Simulation summary

Cs3AuH4 (Imm2) was studied in r2SCAN+rVV10 shifted to the HSE06 gap, where its n_∞ equals 2.11, its electronic contribution to the dielectric constant equals 4.47, its optical constant n at 589 nm equals 2.32, its static electronic birefringence equals 0.122, its birefringence at a wavelength of 589 nm equals 0.214 and its absorption threshold for vertical transitions at α = 1 μm⁻¹ equals 2.75 eV.
Within r2SCAN+rVV10, Bi2CaCs2Zn (#72) is found to have an average QTAIM charge of Cs of 0.66 e, an average QTAIM charge of Ca of 1.33 e, an average QTAIM charge of Zn of 0.22 e and an average QTAIM charge of Bi of -1.44 e.
CaInRh2Si (#107) (at a pressure of 5 GPa) was studied in PBEsol, where its electronic DOS in a window of about ±0.2 eV centered on the Fermi energy equals 0.411 states/eV per atom.
Within r2SCAN with HSE06 band edges, an Y vacancy in CaS4Y2 (#62) (Wyckoff 4c, x = 0.39, y = 0.25, z = 0.92) (remark: further charges may be stable) is found to have a triple acceptor level (2-/3-) above E_v of 1.21 eV and a triple acceptor level (2-/3-) below E_c of 1.26 eV.
tetragonal scheelite BiO4V (biaxially strained by +1% in the (001) plane) was studied in r²SCAN, where its lowest zone-center optical phonon frequency (negative if imaginary) equals 45.63 cm^-1, its average high-frequency dielectric constant equals 6.457, its zero-frequency electronic refractive index (directional average) equals 2.541 and its birefringence (n_e − n_o) equals -0.192. In the lab, unstrained BiO4V (phase not stated) shows a refractive index of 2.45 (single crystal, at 670 nm, mean refractive index).
Within dielectric-dependent PBE0, a-Sc0.8Nb0.2O1.7 on 4H-SiC (remark: a learned potential made the glass) is found to have a calculated forbidden gap width of the dielectric of 5.573 eV.
Br6InK2Tl3 (#5) was studied in PET-OMat-S (machine-learned potential), where its bulk elastic modulus equals 15 GPa.
Se3W (#221) (biaxially strained by +2.4% in the (001) plane) was studied in r²SCAN (remark: doubtful), where its strain energy equals 16.60 meV per atom.
CaZn5 (#63) was studied in r²SCAN, where its L* equals 83, its CIE 1976 a* coordinate equals -1, its CIE b* equals -1 and its C* (CIELAB color) equals 2.
A neutral Ta vacancy in Ta3AlC2 (P63/mmc) (site 4f at 1/3 2/3 0.13, Ta-rich) was studied in r²SCAN, where its defect formation energy (no ionic relaxation) equals 4.56 eV and its variation of the total magnetic moment equals 0.0 μB.
Within r2SCAN+rVV10, BaFSbSe2 (011) (#2) (Ba termination above Se, from the bulk band edges) is found to have a surface IP of 5.0 eV.
PSrTe3 (#14) was studied in r2SCAN+rVV10, where its nearest-neighbour P–P distance equals 2.26 Å, its shortest P–Te bond length equals 2.43 Å and its shortest Sr–Te bond length equals 3.35 Å.